Within r²SCAN, La2NiRh3Si4 in P-4m2 (remark: metallic, and in good metals electrons carry most of the heat) is found to have a Pugh ratio (K/G) of 5.60, a longitudinal sound velocity of 4.93 km/s, a shear-wave speed c_s of 1.87 km/s, a v_m of 2.13 km/s, a Debye temperature T_D of 244 K and a lower limit of lattice thermal conductivity of 0.72 W/(m·K).

Within r²SCAN+rVV10, C13H15N3O2S in P-1 is found to have a Pugh ratio (K/G) of 2.43, a longitudinal sound velocity of 3.95 km/s, a shear-wave speed c_s of 2.04 km/s, a v_m of 2.28 km/s, a Debye temperature T_D of 323 K and a lower limit of lattice thermal conductivity of 1.0 W/(m·K).

Within r²SCAN, CaSn7 in Fm-3m (remark: metallic, and in good metals electrons carry most of the heat) is found to have a Pugh ratio (K/G) of 2.96, a longitudinal sound velocity of 3.29 km/s, a shear-wave speed c_s of 1.59 km/s, a v_m of 1.79 km/s, a Debye temperature T_D of 177 K and a lower limit of lattice thermal conductivity of 0.40 W/(m·K).

Within r²SCAN, F7SrTa in P21/m is found to have a Pugh ratio (K/G) of 1.89, a longitudinal sound velocity of 4.22 km/s, a shear-wave speed c_s of 2.35 km/s, a v_m of 2.62 km/s, a Debye temperature T_D of 331 K and a lower limit of lattice thermal conductivity of 0.89 W/(m·K).

Within r²SCAN, Zr3Ag5 in P4/mmm (remark: metallic, and in good metals electrons carry most of the heat) is found to have a Pugh ratio (K/G) of 2.94, a longitudinal sound velocity of 4.14 km/s, a shear-wave speed c_s of 2.00 km/s, a v_m of 2.25 km/s, a Debye temperature T_D of 249 K and a lower limit of lattice thermal conductivity of 0.63 W/(m·K).

Within r²SCAN, Al3Au2Hf3Ni in P-62m (remark: metallic, and in good metals electrons carry most of the heat) is found to have a Pugh ratio (K/G) of 2.07, a longitudinal sound velocity of 4.73 km/s, a shear-wave speed c_s of 2.56 km/s, a v_m of 2.86 km/s, a Debye temperature T_D of 329 K and a lower limit of lattice thermal conductivity of 0.82 W/(m·K).

Within r²SCAN, Au3Ge in I4/mmm (remark: metallic, and in good metals electrons carry most of the heat) is found to have a Pugh ratio (K/G) of 12.5, a longitudinal sound velocity of 3.00 km/s, a shear-wave speed c_s of 0.81 km/s, a v_m of 0.92 km/s, a Debye temperature T_D of 105 K and a lower limit of lattice thermal conductivity of 0.38 W/(m·K).

O7RhSbY2 in Imma was studied in r²SCAN, where its Pugh ratio (K/G) equals 1.85, its longitudinal sound velocity equals 7.27 km/s, its shear-wave speed c_s equals 4.08 km/s, its v_m equals 4.54 km/s, its Debye temperature T_D equals 587 K and its lower limit of lattice thermal conductivity equals 1.6 W/(m·K).

Within r²SCAN, BaO7Si2Zr in C2 is found to have a Pugh ratio (K/G) of 2.22, a longitudinal sound velocity of 6.92 km/s, a shear-wave speed c_s of 3.67 km/s, a v_m of 4.10 km/s, a Debye temperature T_D of 513 K and a lower limit of lattice thermal conductivity of 1.4 W/(m·K).

B6LaRu2 in Immm was studied in r²SCAN (remark: metallic, and in good metals electrons carry most of the heat), where its Pugh ratio (K/G) equals 1.74, its longitudinal sound velocity equals 7.69 km/s, its shear-wave speed c_s equals 4.39 km/s, its v_m equals 4.88 km/s, its Debye temperature T_D equals 667 K and its lower limit of lattice thermal conductivity equals 1.9 W/(m·K).

Within r²SCAN+rVV10, Au2SbSr2 in Immm (remark: metallic, and in good metals electrons carry most of the heat) is found to have a Pugh ratio (K/G) of 2.93, a longitudinal sound velocity of 3.07 km/s, a shear-wave speed c_s of 1.49 km/s, a v_m of 1.67 km/s, a Debye temperature T_D of 166 K and a lower limit of lattice thermal conductivity of 0.37 W/(m·K).

Within r²SCAN, fluorite-type samarium dihydride (remark: metallic, and in good metals electrons carry most of the heat) is found to have a Pugh ratio (K/G) of 1.59, a longitudinal sound velocity of 4.74 km/s, a shear-wave speed c_s of 2.77 km/s, a v_m of 3.07 km/s, a Debye temperature T_D of 390 K and a lower limit of lattice thermal conductivity of 1.0 W/(m·K).

Within r²SCAN, RbH2PO4·H2O in P21/c is found to have a Pugh ratio (K/G) of 1.62, a longitudinal sound velocity of 3.80 km/s, a shear-wave speed c_s of 2.21 km/s, a v_m of 2.45 km/s, a Debye temperature T_D of 323 K and a lower limit of lattice thermal conductivity of 0.89 W/(m·K).

CoIrSn4 in P4/mmm was studied in r²SCAN (remark: metallic, and in good metals electrons carry most of the heat), where its Pugh ratio (K/G) equals 2.86, its longitudinal sound velocity equals 4.18 km/s, its shear-wave speed c_s equals 2.04 km/s, its v_m equals 2.30 km/s, its Debye temperature T_D equals 250 K and its lower limit of lattice thermal conductivity equals 0.62 W/(m·K).

Within r²SCAN+rVV10, C10H12Br4N2Pb in C2/m is found to have a Pugh ratio (K/G) of 3.45, a longitudinal sound velocity of 2.96 km/s, a shear-wave speed c_s of 1.35 km/s, a v_m of 1.53 km/s, a Debye temperature T_D of 193 K and a lower limit of lattice thermal conductivity of 0.57 W/(m·K).

CaRh2SiP in I4mm was studied in r²SCAN (remark: metallic, and in good metals electrons carry most of the heat), where its Pugh ratio (K/G) equals 1.69, its longitudinal sound velocity equals 6.22 km/s, its shear-wave speed c_s equals 3.58 km/s, its v_m equals 3.97 km/s, its Debye temperature T_D equals 469 K and its lower limit of lattice thermal conductivity equals 1.2 W/(m·K).

BeCd3Se4 in P-43m was studied in r²SCAN+rVV10, where its Pugh ratio (K/G) equals 2.94, its longitudinal sound velocity equals 3.97 km/s, its shear-wave speed c_s equals 1.92 km/s, its v_m equals 2.16 km/s, its Debye temperature T_D equals 220 K and its lower limit of lattice thermal conductivity equals 0.51 W/(m·K).

Within r²SCAN, YNi3P2 in C2/m (remark: metallic, and in good metals electrons carry most of the heat) is found to have a Pugh ratio (K/G) of 1.99, a longitudinal sound velocity of 6.47 km/s, a shear-wave speed c_s of 3.55 km/s, a v_m of 3.96 km/s, a Debye temperature T_D of 497 K and a lower limit of lattice thermal conductivity of 1.3 W/(m·K).

NiPdS4 in C2/c was studied in r²SCAN+rVV10, where its Pugh ratio (K/G) equals 1.74, its longitudinal sound velocity equals 4.55 km/s, its shear-wave speed c_s equals 2.60 km/s, its v_m equals 2.88 km/s, its Debye temperature T_D equals 326 K and its lower limit of lattice thermal conductivity equals 0.78 W/(m·K).

Within r²SCAN, As2BaOTi2 in P4/mmm (remark: metallic, and in good metals electrons carry most of the heat) is found to have a Pugh ratio (K/G) of 1.93, a longitudinal sound velocity of 4.98 km/s, a shear-wave speed c_s of 2.76 km/s, a v_m of 3.07 km/s, a Debye temperature T_D of 336 K and a lower limit of lattice thermal conductivity of 0.79 W/(m·K).

Within r²SCAN, GeRh2Ti in I4/mmm (remark: metallic, and in good metals electrons carry most of the heat) is found to have a Pugh ratio (K/G) of 2.83, a longitudinal sound velocity of 5.83 km/s, a shear-wave speed c_s of 2.86 km/s, a v_m of 3.21 km/s, a Debye temperature T_D of 396 K and a lower limit of lattice thermal conductivity of 1.1 W/(m·K).

CuSe3Ta in Pnma was studied in r²SCAN, where its Pugh ratio (K/G) equals 1.80, its longitudinal sound velocity equals 3.29 km/s, its shear-wave speed c_s equals 1.86 km/s, its v_m equals 2.07 km/s, its Debye temperature T_D equals 218 K and its lower limit of lattice thermal conductivity equals 0.49 W/(m·K).

ZnAlSn in P4/nmm was studied in r²SCAN (remark: metallic, and in good metals electrons carry most of the heat), where its Pugh ratio (K/G) equals 4.05, its longitudinal sound velocity equals 3.83 km/s, its shear-wave speed c_s equals 1.65 km/s, its v_m equals 1.87 km/s, its Debye temperature T_D equals 206 K and its lower limit of lattice thermal conductivity equals 0.55 W/(m·K).

Ir4Nb5Zn in P4/mmm was studied in r²SCAN (remark: metallic, and in good metals electrons carry most of the heat), where its Pugh ratio (K/G) equals 2.38, its longitudinal sound velocity equals 5.20 km/s, its shear-wave speed c_s equals 2.70 km/s, its v_m equals 3.02 km/s, its Debye temperature T_D equals 358 K and its lower limit of lattice thermal conductivity equals 0.93 W/(m·K).

Within r²SCAN, AuGeP in R3m is found to have a Pugh ratio (K/G) of 2.07, a longitudinal sound velocity of 4.07 km/s, a shear-wave speed c_s of 2.21 km/s, a v_m of 2.46 km/s, a Debye temperature T_D of 263 K and a lower limit of lattice thermal conductivity of 0.61 W/(m·K).

MgHgS2 in Cm was studied in r²SCAN, where its Pugh ratio (K/G) equals 3.33, its longitudinal sound velocity equals 4.07 km/s, its shear-wave speed c_s equals 1.88 km/s, its v_m equals 2.12 km/s, its Debye temperature T_D equals 218 K and its lower limit of lattice thermal conductivity equals 0.52 W/(m·K).

Co2Ga9Sr in P6/mmm was studied in r²SCAN (remark: metallic, and in good metals electrons carry most of the heat), where its Pugh ratio (K/G) equals 1.62, its longitudinal sound velocity equals 4.86 km/s, its shear-wave speed c_s equals 2.83 km/s, its v_m equals 3.14 km/s, its Debye temperature T_D equals 363 K and its lower limit of lattice thermal conductivity equals 0.88 W/(m·K).

Within r²SCAN, GaIrRuZr in F-43m is found to have a Pugh ratio (K/G) of 2.09, a longitudinal sound velocity of 5.47 km/s, a shear-wave speed c_s of 2.96 km/s, a v_m of 3.30 km/s, a Debye temperature T_D of 394 K and a lower limit of lattice thermal conductivity of 1.0 W/(m·K).

CaNiF6 in R-3 was studied in r²SCAN+U, where its Pugh ratio (K/G) equals 1.48, its longitudinal sound velocity equals 3.92 km/s, its shear-wave speed c_s equals 2.34 km/s, its v_m equals 2.59 km/s, its Debye temperature T_D equals 330 K and its lower limit of lattice thermal conductivity equals 0.88 W/(m·K).

Ca2Mg3Zn3Ge3 in P-62m was studied in r²SCAN (remark: metallic, and in good metals electrons carry most of the heat), where its Pugh ratio (K/G) equals 1.37, its longitudinal sound velocity equals 5.23 km/s, its shear-wave speed c_s equals 3.18 km/s, its v_m equals 3.52 km/s, its Debye temperature T_D equals 383 K and its lower limit of lattice thermal conductivity equals 0.86 W/(m·K).

Within r²SCAN+rVV10, C8H12N2O8Zn in P21/c is found to have a Pugh ratio (K/G) of 2.51, a longitudinal sound velocity of 4.35 km/s, a shear-wave speed c_s of 2.22 km/s, a v_m of 2.49 km/s, a Debye temperature T_D of 356 K and a lower limit of lattice thermal conductivity of 1.1 W/(m·K).

Within r²SCAN+rVV10, ordered Mg0.5Cd0.5Se in Cm is found to have a Pugh ratio (K/G) of 3.42, a longitudinal sound velocity of 4.01 km/s, a shear-wave speed c_s of 1.84 km/s, a v_m of 2.07 km/s, a Debye temperature T_D of 205 K and a lower limit of lattice thermal conductivity of 0.47 W/(m·K).